r2SCAN gives Cu2Ru5Hf in Pma2, #28 (remark: the magnetic order is undecided) a magnetization M of 0.01 Bohr magnetons per atom.